Compound	Symmetry	System	Theory	Remark	Result
Au3ZnAl2	P4/mmm	-	DFT (r2SCAN)	-	density of states within about 0.2 eV of the Fermi level 0.252 states/eV per atom; Drude plasma energy (mean over directions) 7.595 eV; Drude plasma energy (in the basal plane) 8.223 eV; Drude plasma energy (along c) 6.149 eV; resistivity times mean free path, ρλ (mean over directions) 11.38 10⁻¹⁶ Ω m²; resistivity times mean free path, ρλ (in the basal plane) 9.921 10⁻¹⁶ Ω m²
Sc2CaTe3	P-3m1	on the lattice of CaY2Te3	DFT (PBEsol)	-	density of states within about 0.2 eV of the Fermi level 0.506 states/eV per atom; Drude plasma energy (mean over directions) 2.687 eV; Drude plasma energy (in the basal plane) 3.179 eV; Drude plasma energy (along c) 1.206 eV; resistivity times mean free path, ρλ (mean over directions) 29.18 10⁻¹⁶ Ω m²; resistivity times mean free path, ρλ (in the basal plane) 20.83 10⁻¹⁶ Ω m²
NiTi8	I4/mmm	-	DFT (r2SCAN)	-	density of states within about 0.2 eV of the Fermi level 1.691 states/eV per atom
Ni2BaSi	Pmmn	-	optB88-vdW	-	density of states within about 0.2 eV of the Fermi level 0.494 states/eV per atom
Cd4CuPd5	P4/mmm	-	DFT (PBEsol)	-	density of states within about 0.2 eV of the Fermi level 0.258 states/eV per atom
CuCoNiW	F-43m	-	DFT (LDA)	doubtful	density of states within about 0.2 eV of the Fermi level 1.210 states/eV per atom; largest spin moment on one atom 0.000 μB
Cd2GeSiP4	I-4	on the lattice of Pb2GeSiP4	DFT (PBEsol)	-	density of states within about 0.2 eV of the Fermi level 0.194 states/eV per atom
Mn2Fe3Al4	P-3m1	at 12 GPa	rVV10	-	density of states within about 0.2 eV of the Fermi level 0.816 states/eV per atom; spin polarisation near the Fermi level -25.69 %; largest spin moment on one atom 1.636 μB
PtNiSi2	Pmc21	-	rev-vdW-DF2	-	density of states within about 0.2 eV of the Fermi level 0.244 states/eV per atom
CrVB2	Amm2	at 5 GPa	HSE12s	-	density of states within about 0.2 eV of the Fermi level 0.317 states/eV per atom; mean Fermi velocity 5.153 10⁵ m/s
La3Ca	P-6m2	on the lattice of CaY3	DFT (PBEsol)	-	density of states within about 0.2 eV of the Fermi level 1.527 states/eV per atom; Drude plasma energy (mean over directions) 3.408 eV; Drude plasma energy (in the basal plane) 3.915 eV; Drude plasma energy (along c) 2.048 eV; resistivity times mean free path, ρλ (mean over directions) 13.80 10⁻¹⁶ Ω m²; resistivity times mean free path, ρλ (in the basal plane) 10.72 10⁻¹⁶ Ω m²
NbS2	Fmm2	-	EV93	-	density of states within about 0.2 eV of the Fermi level 0.913 states/eV per atom; mean Fermi velocity 2.214 10⁵ m/s